Computed values

Calculations on cubic NbRhSi (F4̄3m) with PET-OMAD-S (machine-learned potential) yield a volume of the unit cell (12 atoms) of 199.4 Å³.

Calculations on orthorhombic CoNiFe₆ (Cmmm) with GGA-PBEsol yield a volume of the unit cell (16 atoms) of 174.6 Å³.

With rVV10, we obtain for trigonal SnPtS₃Te (P3m1) a volume of the unit cell of 138.8 Å³ and a number of formula units Z of 1.

With MACE-MPA-0 (machine-learned potential), we obtain for orthorhombic VMn₃O₈ (Pmmm) a volume of the unit cell of 120.7 Å³ and a number of atoms in the cell of 12.

Calculations on triclinic Hf₇ZrO₁₆ (P1) with r²SCAN yield a volume of the unit cell of 267.8 Å³ and a number of formula units Z of 1.

With r2SCAN+rVV10, we obtain for orthorhombic InSbSe (Pnma) a volume of the unit cell (Z = 4) of 354.0 Å³ and a volume per atom of 29.50 Å³.

With r2SCAN+rVV10, we obtain for trigonal Ni₃In₂Bi₅ (P3̄m1) a volume of the unit cell (80 atoms) of 2278 Å³.

With MACE-MPA-0 (machine-learned potential), we obtain for orthorhombic AsTaS₄ (Cmmm) a volume of the unit cell of 258.2 Å³ and a number of atoms in the cell of 12.

Calculations on monoclinic Na₆ZnSn₂ (C2/m) with PET-OMat-S (machine-learned potential) yield a volume of the unit cell (Z = 2) of 521.4 Å³.

Calculations on trigonal Ag₆I₅Cl (P3m1) with r2SCAN+rVV10 yield a volume of the unit cell (12 atoms) of 366.5 Å³.

Calculations on tetragonal TiPt₆Pd (P4/mmm) with rMS-RPBEl yield a volume of the unit cell of 118.8 Å³ and a number of formula units Z of 1.

With r²SCAN, we obtain for La5CoAu2 (Pbam) a volume of the unit cell (Z = 2) of 465.3 Å³ and a volume per atom of 29.08 Å³.

With GGA-PBEsol, we obtain for rock-salt UAs a volume of the unit cell of 183.3 Å³ and a number of formula units Z of 4.

Calculations on monoclinic CsAgP₂S₆ (C2) with r2SCAN+rVV10 yield a volume of the unit cell of 505.2 Å³, a number of formula units Z of 2 and a volume per atom of 25.26 Å³.

Calculations on cubic NaPbZrNbO₆ (F4̄3m) with LDA yield a volume of the unit cell of 520.2 Å³, a number of atoms in the cell of 40 and a volume per atom of 13.00 Å³.

With r2SCAN+rVV10, we obtain for tetragonal CdSnO₂ (P4mm) a volume of the unit cell of 66.53 Å³ and a number of atoms in the cell of 4.

With r²SCAN, we obtain for rhombohedral Sc₈CAs₃S₃ (R3̄m) a volume of the unit cell (hexagonal axes) of 878.4 Å³, a number of atoms in the cell of 45 and a volume per atom of 19.52 Å³.

With WC, we obtain for rhombohedral MgHf₂C (R3m) a volume of the unit cell (hexagonal axes) of 214.5 Å³ and a number of atoms in the cell of 12.

With GGA-PBEsol, we obtain for rhombohedral Ti₂Si₃C₅ (R3m) a volume of the unit cell (hexagonal axes) of 339.4 Å³, a number of formula units Z of 3 and a volume per atom of 11.31 Å³.

With GGA-PBEsol, we obtain for monoclinic Li₂Mn₂CoO₈ (C2/m) (remark: doubtful) a volume of the unit cell (Z = 2) of 260.2 Å³ and a volume per atom of 10.01 Å³.

With r²SCAN, we obtain for rhombohedral Pd₆Cu₃Ag₂ (R3̄m) a volume of the unit cell (hexagonal axes, Z = 3) of 477.5 Å³ and a volume per atom of 14.47 Å³.

With GGA-PBEsol, we obtain for tetragonal IrRh₂Pt (I4̄m2) a volume of the unit cell (8 atoms) of 111.9 Å³ and a volume per atom of 13.99 Å³.

Calculations on cubic Pt₇Au (Fm3̄m) with GFN1-xTB (tight binding) yield a volume of the unit cell (32 atoms) of 554.0 Å³.

Calculations on tetragonal Zr₈Au (I4/mmm) with EAM (force field) yield a volume of the unit cell of 416.2 Å³ and a number of atoms in the cell of 18.

With r²SCAN, we obtain for cubic Cs₂ThCl₆ (Fm3̄m) a volume of the unit cell of 1260 Å³, a number of atoms in the cell of 36 and a volume per atom of 34.99 Å³.

With r2SCAN+U, we obtain for cubic Ra₂CrNpO₆ (Fm3̄m) a volume of the unit cell (Z = 4) of 592.8 Å³ and a volume per atom of 14.82 Å³.

Calculations on tetragonal Sm₂ZnSi (P4/mmm) with SevenNet-0 (machine-learned potential) yield a volume of the unit cell (Z = 1) of 93.34 Å³.

Calculations on tetragonal GeWO₅ (I4mm) with r²SCAN yield a volume of the unit cell (Z = 2) of 223.9 Å³ and a volume per atom of 15.99 Å³.

With revTPSS, we obtain for monoclinic IrNTe (P2₁/c) a volume of the unit cell (Z = 4) of 184.8 Å³ and a volume per atom of 15.40 Å³.

With GGA-PBEsol, we obtain for tetragonal MnCoNi (I4mm) (remark: not the ground state) a volume of the unit cell of 65.16 Å³ and a number of formula units Z of 2.

With r²SCAN, we obtain for Fe3AlSi2P (Pmma) a volume of the unit cell of 157.6 Å³ and a number of formula units Z of 2.

With r²SCAN, we obtain for trigonal VWMo (P3m1) a volume of the unit cell of 44.70 Å³ and a number of formula units Z of 1.